Simulation summary

Within r2SCAN with HSE06 band edges, Li substituting for Zn in monoclinic Ag₂Zn₃F₈ in C2/m (2a (0, 0, 0), allowed μ_i giving the lowest defect ΔH_f) (remark: further charges may be stable; Its formation energy is below zero at every Fermi level, so either the crystal takes up this defect in bulk, or a competing phase that would limit it isn't listed) is found to have an E_form (E_F at midgap) of -0.72 eV.
Within r2SCAN, Na3As-type Na₃P is found to have a low-frequency dielectric constant of 12.3.